{"formula": "WLi4O5", "sg": "#2", "xc": "r2SCAN meta-GGA", "bulk modulus [GPa]": 94}